At the PBEsol level, Sn₂Ge₅Si₅ (P1, triclinic) (remark: doubtful: it relaxed to a cell whose proportions differ from the given one's by over 8%) shows a unit cell volume (Z = 1) of 279.4 Å³ and a volume per atom of 23.28 Å³.
At the r2SCAN+rVV10 level, RbSnAs (P6₃mc, hexagonal) shows a unit cell volume (6 atoms) of 197.8 Å³ and a volume per atom of 32.97 Å³.
According to PBEsol, CrCoF₆ (R3̄, rhombohedral) has a unit cell volume (hexagonal axes) of 279.6 Å³ and a number of formula units Z of 3.
At the r2SCAN level, Zr₂Co (I4/mcm, tetragonal) shows a unit cell volume of 223.4 Å³ and a number of atoms in the cell of 12.
According to r2SCAN+rVV10, inverse perovskite Pr₃SnN has a unit cell volume of 127.8 Å³ and a number of atoms in the cell of 5.
At the r2SCAN level, MgHgO₂ (C2/c, monoclinic) shows a unit cell volume of 208.4 Å³ and a number of formula units Z of 4.
According to EAM (force field), Ti₂W₂CoAl₇ (Imm2, orthorhombic) has a unit cell volume (Z = 2) of 395.2 Å³.
According to HSE06, Ba₃Mg₃AsN₂H₃ (R3, rhombohedral) has a unit cell volume (hexagonal axes) of 679.4 Å³ and a number of formula units Z of 3.
At the BLYP level, spinel cadmium indium sulfide shows a unit cell volume (Z = 8) of 1416 Å³.
At the PBE level, Cr₂SbO₆ (P3̄1c, trigonal) shows a unit cell volume of 188.3 Å³ and a number of formula units Z of 2.
At the r2SCAN level, Ta₆PdSn (Pmma, orthorhombic) shows a unit cell volume of 289.8 Å³ and a number of atoms in the cell of 16.
According to r2SCAN, In2Ti4N3 (P-3m1) has a unit cell volume (Z = 1) of 117.6 Å³.
According to PBE, B4P2AsSb (R3m) has a unit cell volume (hexagonal axes, Z = 3) of 333.6 Å³ and a volume per atom of 13.90 Å³.
At the PBEsol level, Ti₄GaPb (P6̄m2, hexagonal) shows a unit cell volume (6 atoms) of 102.6 Å³ and a volume per atom of 17.10 Å³.
According to r2SCAN, Ba(ClO₃)₂·H₂O (C2/c, monoclinic) has a unit cell volume (Z = 4) of 659.0 Å³.
According to r2SCAN, Sr₂MgGa₇ (P4̄m2, tetragonal) has a unit cell volume (Z = 1) of 214.3 Å³.